First-principles data

Al1 O2 S1 Ti4 (P-6m2) by WC → unit cell volume (Z = 1) 98.86 Å³